At the HSE06+D3 level, Al2Mg2Se5 [P-3m1] shows a volume of the unit cell (9 atoms) of 208.0 Å³ and a volume per atom of 23.11 Å³.

At the r2SCAN level, Sc8CP3S4 [R-3m] shows a unit cell volume (hexagonal axes, Z = 3) of 843.4 Å³.

According to BEEF-vdW, Pt3Ba [R-3m] has a cell volume (hexagonal axes) of 304.5 Å³ and a number of formula units Z of 3.

At the r2SCAN level, Hf3Ca2SrN6 [C2/m] shows a unit cell volume of 323.0 Å³ and a number of atoms in the cell of 24.